r2SCAN+U+rVV10 gives trigonal RuNiCsBr6 (space group P312) an electric field gradient Vzz at Cs of -7.92 ×10²¹ V/m², an asymmetry parameter of the electric field gradient at Cs of 0.02, an absolute value of eQV_zz/h at the cesium nucleus of 0.657 MHz, a max. NQR freq. (Cs) of 0.141 MHz, an electric field gradient Vzz at Ni of 0.88 ×10²¹ V/m² and an asymmetry parameter of the electric field gradient at Ni of 0.10.